Computed values

LiCuSb in #129 by r2SCAN meta-GGA -> unit-cell volume (6 atoms) 107.8 Å³